formula; symmetry; theory; result
Mn2SnS6; C2/m; r2SCAN+rVV10; "closest Mn–S contact distance 2.32 Å; closest Sn–S contact distance 2.53 Å"
GdHoCu2O2Se2; P4mm; r2SCAN; "closest Ho–O contact distance 2.22 Å; closest Gd–O contact distance 2.27 Å; closest Cu–Se contact distance 2.50 Å"